We ran r²SCAN shifted to the HSE06 gap on KRhO₂ in No. 194 and found that its absorption threshold for vertical transitions at α = 1 μm⁻¹ is 3.58 eV, its calculated E_onset − Eg is 0.35 eV, its absorption threshold for vertical transitions at α = 10 μm⁻¹ is 3.74 eV, its α_dir(589 nm) is 0.00 per μm and its limiting efficiency of a 0.5-micrometre-thick solar cell based on the direct absorption spectrum is 0.9 %.
We ran r²SCAN shifted to the HSE06 gap on SrBe2H6 in C2/m and found that its absorption threshold for vertical transitions at α = 1 μm⁻¹ is 4.88 eV, its calculated E_onset − Eg is 0.70 eV, its absorption threshold for vertical transitions at α = 10 μm⁻¹ is 5.67 eV, its α_dir(589 nm) is 0.00 per μm and its limiting efficiency of a 0.5-micrometre-thick solar cell based on the direct absorption spectrum is 0.0 %.
When C₁₄H₁₆CdCl₄N₂ in No. 14 is calculated with r²SCAN+rVV10 shifted to the HSE06 gap, the absorption threshold for vertical transitions at α = 1 μm⁻¹ is 3.43 eV, the calculated E_onset − Eg is 0.03 eV, the absorption threshold for vertical transitions at α = 10 μm⁻¹ is 3.45 eV, the α_dir(589 nm) is 0.00 per μm and the limiting efficiency of a 0.5-micrometre-thick solar cell based on the direct absorption spectrum is 1.4 %.
When CoTiF₆ in No. 148 is calculated with r²SCAN+U shifted to the HSE06 gap, the absorption threshold for vertical transitions at α = 1 μm⁻¹ is 3.96 eV, the calculated E_onset − Eg is 0.02 eV, the absorption threshold for vertical transitions at α = 10 μm⁻¹ is 4.01 eV, the α_dir(589 nm) is 0.00 per μm and the limiting efficiency of a 0.5-micrometre-thick solar cell based on the direct absorption spectrum is 0.0 %.
We ran r²SCAN shifted to the HSE06 gap on sodium lithium carbonate in No. 174 and found that its absorption threshold for vertical transitions at α = 1 μm⁻¹ is 7.35 eV, its calculated E_onset − Eg is 0.81 eV, its absorption threshold for vertical transitions at α = 10 μm⁻¹ is 8.39 eV, its α_dir(589 nm) is 0.00 per μm and its limiting efficiency of a 0.5-micrometre-thick solar cell based on the direct absorption spectrum is 0.0 %.
We ran r²SCAN+rVV10 shifted to the HSE06 gap on BaSrCa2S4 in Imma and found that its absorption threshold for vertical transitions at α = 1 μm⁻¹ is 3.69 eV, its calculated E_onset − Eg is 0.57 eV, its absorption threshold for vertical transitions at α = 10 μm⁻¹ is 3.90 eV, its α_dir(589 nm) is 0.00 per μm and its limiting efficiency of a 0.5-micrometre-thick solar cell based on the direct absorption spectrum is 1.0 %.
We ran r²SCAN+rVV10 shifted to the HSE06 gap on C₉H₁₂INO₃ in No. 4 and found that its absorption threshold for vertical transitions at α = 1 μm⁻¹ is 4.74 eV, its calculated E_onset − Eg is 0.02 eV, its absorption threshold for vertical transitions at α = 10 μm⁻¹ is 4.75 eV, its α_dir(589 nm) is 0.00 per μm and its limiting efficiency of a 0.5-micrometre-thick solar cell based on the direct absorption spectrum is 0.0 %.
We ran r²SCAN shifted to the HSE06 gap on indium orthovanadate-I and found that its absorption threshold for vertical transitions at α = 1 μm⁻¹ is 4.83 eV, its calculated E_onset − Eg is 0.30 eV, its absorption threshold for vertical transitions at α = 10 μm⁻¹ is 5.04 eV, its α_dir(589 nm) is 0.00 per μm and its limiting efficiency of a 0.5-micrometre-thick solar cell based on the direct absorption spectrum is 0.0 %.
When BaZnOSe in No. 63 is calculated with r²SCAN shifted to the HSE06 gap, the absorption threshold for vertical transitions at α = 1 μm⁻¹ is 3.38 eV, the calculated E_onset − Eg is 0.37 eV, the absorption threshold for vertical transitions at α = 10 μm⁻¹ is 4.23 eV, the α_dir(589 nm) is 0.00 per μm and the limiting efficiency of a 0.5-micrometre-thick solar cell based on the direct absorption spectrum is 2.4 %.
We ran r²SCAN+rVV10 shifted to the HSE06 gap on C₉H₁₁Cu₂N₁₅ in No. 2 and found that its absorption threshold for vertical transitions at α = 1 μm⁻¹ is 3.17 eV, its calculated E_onset − Eg is 0.04 eV, its absorption threshold for vertical transitions at α = 10 μm⁻¹ is 3.26 eV, its α_dir(589 nm) is 0.00 per μm and its limiting efficiency of a 0.5-micrometre-thick solar cell based on the direct absorption spectrum is 3.0 %.
We ran r²SCAN+rVV10 shifted to the HSE06 gap on 2,3-dihydroxybutanedioic acid in No. 2 and found that its absorption threshold for vertical transitions at α = 1 μm⁻¹ is 5.86 eV, its calculated E_onset − Eg is 0.07 eV, its absorption threshold for vertical transitions at α = 10 μm⁻¹ is 6.03 eV, its α_dir(589 nm) is 0.00 per μm and its limiting efficiency of a 0.5-micrometre-thick solar cell based on the direct absorption spectrum is 0.0 %.
We ran r²SCAN shifted to the HSE06 gap on K₂PuF₇ in No. 15 and found that its absorption threshold for vertical transitions at α = 1 μm⁻¹ is 3.25 eV, its calculated E_onset − Eg is 0.04 eV, its absorption threshold for vertical transitions at α = 10 μm⁻¹ is 4.07 eV, its α_dir(589 nm) is 0.00 per μm and its limiting efficiency of a 0.5-micrometre-thick solar cell based on the direct absorption spectrum is 2.2 %.
When FeHf₂F₁₁ in No. 72 is calculated with r²SCAN+U shifted to the HSE06 gap, the absorption threshold for vertical transitions at α = 1 μm⁻¹ is 5.10 eV, the calculated E_onset − Eg is 0.03 eV, the absorption threshold for vertical transitions at α = 10 μm⁻¹ is 5.86 eV, the α_dir(589 nm) is 0.00 per μm and the limiting efficiency of a 0.5-micrometre-thick solar cell based on the direct absorption spectrum is 0.0 %.
We ran r²SCAN shifted to the HSE06 gap on zinc hexafluorostannate in No. 163 and found that its absorption threshold for vertical transitions at α = 1 μm⁻¹ is 7.01 eV, its calculated E_onset − Eg is 0.66 eV, its absorption threshold for vertical transitions at α = 10 μm⁻¹ is 7.64 eV, its α_dir(589 nm) is 0.00 per μm and its limiting efficiency of a 0.5-micrometre-thick solar cell based on the direct absorption spectrum is 0.0 %.
We ran r²SCAN shifted to the HSE06 gap on NH₄FrF₂ in No. 62 and found that its absorption threshold for vertical transitions at α = 1 μm⁻¹ is 7.55 eV, its calculated E_onset − Eg is 0.35 eV, its absorption threshold for vertical transitions at α = 10 μm⁻¹ is 8.38 eV, its α_dir(589 nm) is 0.00 per μm and its limiting efficiency of a 0.5-micrometre-thick solar cell based on the direct absorption spectrum is 0.0 %.
When C₁₂H₁₈O₄ in No. 2 is calculated with r²SCAN+rVV10 shifted to the HSE06 gap, the absorption threshold for vertical transitions at α = 1 μm⁻¹ is 6.53 eV, the calculated E_onset − Eg is 0.03 eV, the absorption threshold for vertical transitions at α = 10 μm⁻¹ is 6.95 eV, the α_dir(589 nm) is 0.00 per μm and the limiting efficiency of a 0.5-micrometre-thick solar cell based on the direct absorption spectrum is 0.0 %.